Simulation summary

triclinic C18H24F12N8NiP2 (P-1) by r2SCAN+rVV10 -> average volume of nickel atoms by Bader partitioning 14.1 Å3, average volume of carbon atoms by Bader partitioning 9.5 Å3, average volume of phosphorus atoms by Bader partitioning 2.2 Å3, average volume of nitrogen atoms by Bader partitioning 11.0 Å3, average volume of hydrogen atoms by Bader partitioning 5.8 Å3, average volume of fluorine atoms by Bader partitioning 15.0 Å3
monoclinic C7H19Cl2IrOP2 (Pc) by r2SCAN+rVV10 -> average volume of iridium atoms by Bader partitioning 17.0 Å3, average volume of hydrogen atoms by Bader partitioning 7.0 Å3, average volume of carbon atoms by Bader partitioning 12.2 Å3, average volume of phosphorus atoms by Bader partitioning 9.3 Å3, average volume of oxygen atoms by Bader partitioning 20.6 Å3, average volume of chlorine atoms by Bader partitioning 31.5 Å3
monoclinic YLiO2 by r²SCAN -> average volume of lithium atoms by Bader partitioning 3.4 Å3, average volume of yttrium atoms by Bader partitioning 12.6 Å3, average volume of oxygen atoms by Bader partitioning 17.9 Å3
vacancy-ordered double perovskite ZrCs2I6 by r2SCAN+rVV10 -> average volume of cesium atoms by Bader partitioning 40.2 Å3, average volume of zirconium atoms by Bader partitioning 14.1 Å3, average volume of iodine atoms by Bader partitioning 49.3 Å3
hexagonal Ga9Ni2Ba (P6/mmm) by r²SCAN -> average volume of barium atoms by Bader partitioning 27.0 Å3, average volume of nickel atoms by Bader partitioning 13.7 Å3, average volume of gallium atoms by Bader partitioning 17.9 Å3
monoclinic Sn4Pb3S8 (C2/m) by r2SCAN+rVV10 -> average volume of lead atoms by Bader partitioning 24.4 Å3, average volume of tin atoms by Bader partitioning 21.2 Å3, average volume of sulfur atoms by Bader partitioning 28.7 Å3
monoclinic Sr6Se5 (C2/m) by r2SCAN+rVV10 -> average volume of strontium atoms by Bader partitioning 21.9 Å3, average volume of selenium atoms by Bader partitioning 41.9 Å3
orthorhombic InLiBr2 (Pnma) by r2SCAN+rVV10 -> average volume of lithium atoms by Bader partitioning 3.8 Å3, average volume of indium atoms by Bader partitioning 31.7 Å3, average volume of bromine atoms by Bader partitioning 36.6 Å3
Rb2CaZn3F12 (R-3m) by r²SCAN -> average volume of rubidium atoms by Bader partitioning 29.0 Å3, average volume of calcium atoms by Bader partitioning 12.0 Å3, average volume of zinc atoms by Bader partitioning 7.4 Å3, average volume of fluorine atoms by Bader partitioning 15.2 Å3
rhombohedral Cr5Sr5O14 (R-3m) by r2SCAN+U -> average volume of strontium atoms by Bader partitioning 15.9 Å3, average volume of chromium atoms by Bader partitioning 7.6 Å3, average volume of oxygen atoms by Bader partitioning 13.2 Å3
triclinic Ga2RaGeSe6 (P1) by r2SCAN+rVV10 -> average volume of radium atoms by Bader partitioning 32.8 Å3, average volume of gallium atoms by Bader partitioning 14.2 Å3, average volume of germanium atoms by Bader partitioning 15.4 Å3, average volume of selenium atoms by Bader partitioning 32.2 Å3
orthorhombic NiCmO3 (Pnma) by r2SCAN+U -> average volume of nickel atoms by Bader partitioning 7.4 Å3, mean atomic basin volume of curium from Bader analysis 15.7 Å3, average volume of oxygen atoms by Bader partitioning 10.9 Å3